La₂ScRhO₆ [P2₁/c] was studied in DFT-r2SCAN, where its RMS atomic displacement (Rh, a axis, 298 K) equals 0.053 Å, its b-axis RMS displacement of Rh at 298 K equals 0.052 Å, its u_rms of Rh along c at 298 K equals 0.052 Å, its RMS atomic displacement (O, a axis, 298 K) equals 0.082 Å, its b-axis RMS displacement of O at 298 K equals 0.085 Å and its u_rms of O along c at 298 K equals 0.083 Å.

Within DFT-r2SCAN, wurtz-stannite Cu₂MnSiS₄ is found to have an RMS atomic displacement (Si, a axis, 298 K) of 0.087 Å, a b-axis RMS displacement of Si at 298 K of 0.087 Å, a u_rms of Si along c at 298 K of 0.085 Å, an RMS atomic displacement (S, a axis, 298 K) of 0.096 Å, a b-axis RMS displacement of S at 298 K of 0.096 Å and a u_rms of S along c at 298 K of 0.093 Å.

Ba₆Mg₇H₂₆ [Immm] was studied in DFT-r2SCAN, where its RMS atomic displacement (Ba, a axis, 298 K) equals 0.100 Å, its b-axis RMS displacement of Ba at 298 K equals 0.102 Å, its u_rms of Ba along c at 298 K equals 0.107 Å, its RMS atomic displacement (Mg, a axis, 298 K) equals 0.093 Å, its b-axis RMS displacement of Mg at 298 K equals 0.101 Å and its u_rms of Mg along c at 298 K equals 0.110 Å.

Within DFT-r2SCAN, Li₂CeP₂ [P3̄m1] is found to have a u_rms of Li along c at 298 K of 0.115 Å, a √⟨u_⊥c²⟩ of Li at 298 K of 0.125 Å, a u_rms of Ce along c at 298 K of 0.085 Å, a √⟨u_⊥c²⟩ of Ce at 298 K of 0.071 Å, a u_rms of P along c at 298 K of 0.088 Å and a √⟨u_⊥c²⟩ of P at 298 K of 0.086 Å.

Within r²SCAN+U, Mg6NiMnO8 [P4/mmm] is found to have a u_rms of O along c at 298 K of 0.065 Å and a √⟨u_⊥c²⟩ of O at 298 K of 0.066 Å.

Within r²SCAN+rVV10, olivine-type lithium tetraiodozincate is found to have an RMS atomic displacement (Li, a axis, 298 K) of 0.216 Å, a b-axis RMS displacement of Li at 298 K of 0.223 Å, a u_rms of Li along c at 298 K of 0.212 Å, an RMS atomic displacement (Zn, a axis, 298 K) of 0.158 Å, a b-axis RMS displacement of Zn at 298 K of 0.161 Å and a u_rms of Zn along c at 298 K of 0.131 Å.